Simulation summary

In2ScBN4 in R3m | HSE | cell volume (hexagonal axes): 308.9 Å³ | number of formula units Z: 3
ZrV2S3Se3 in P3m1 | r²SCAN+D3(BJ) | cell volume (9 atoms): 186.2 Å³
eta2-AlCu | EAM (force field) | cell volume (Z = 10): 268.8 Å³ | volume per atom: 13.44 Å³
In2Al5As4Sb3 in R3m | PET-OMat-S (machine-learned potential) | cell volume (hexagonal axes): 1173 Å³ | number of formula units Z: 3
Mg2NF in I41/amd | PET-OMat-S+D3(BJ) (machine-learned potential) | cell volume (Z = 4): 174.1 Å³
C15 HoPt2 | HSEsol | cell volume (Z = 8): 428.6 Å³
Sc2Te2Se in Cc | GGA-PBEsol | cell volume (Z = 4): 544.8 Å³
Sr2NiAuP2 in P-6m2 | GGA-PBEsol | cell volume: 126.3 Å³ | number of formula units Z: 1
zinc-blende CdS in F-43m | GGA-PBEsol | cell volume: 197.5 Å³ | number of atoms in the cell: 8 | volume per atom: 24.68 Å³
SrBaSeTe in R3m | GGA-PBEsol | cell volume (hexagonal axes): 426.6 Å³ | number of formula units Z: 3
LiCo3O4 in P-3m1 | r²SCAN+U | cell volume: 77.92 Å³ | number of formula units Z: 1 | volume per atom: 9.740 Å³
TiMoC in I-4m2 | PET-OMAD-S (machine-learned potential) | cell volume (Z = 4): 150.8 Å³
Ca2CdSb2 in Pnma | HSE06+D3 | cell volume: 551.6 Å³ | number of formula units Z: 4
Na2BaBi2 in R-3m | HSE06+D3 | cell volume (hexagonal axes): 482.6 Å³ | number of formula units Z: 3
NaLiMnO3 in C2/m | r²SCAN | cell volume (Z = 4): 222.2 Å³
Tl2HgPdF6 in C2/m | r²SCAN | cell volume: 338.8 Å³ | number of formula units Z: 2 | volume per atom: 16.94 Å³
Nb2Si in Pnma | r²SCAN | cell volume: 198.0 Å³ | number of formula units Z: 4
MgSc3FeCo in I4/mmm | r²SCAN (remark: doubtful: the cells may be in different spin or electronic states, so their differences needn't come from the stated change) | cell volume: 426.7 Å³ | number of atoms in the cell: 24 | volume per atom: 17.78 Å³
MnTe in I-4m2 | GGA-PBE | cell volume (Z = 2): 122.2 Å³
87R-SiC in R3m | MACE-MPA-0 (machine-learned potential) | cell volume (hexagonal axes, Z = 87): 1839 Å³
HgBeSe2 in Pna2_1 | r²SCAN+rVV10 | cell volume: 353.1 Å³ | number of atoms in the cell: 16
ordered Cd0.75Hg0.25Te in P-43m | SevenNet-l3i5+D3(BJ) (machine-learned potential) | cell volume: 278.9 Å³ | number of atoms in the cell: 8
Ba8IrAu2 in C2/m | r²SCAN+rVV10 | cell volume (22 atoms): 1090 Å³
GaTaO4 in Cmmm | GGA-PBEsol | cell volume (12 atoms): 130.9 Å³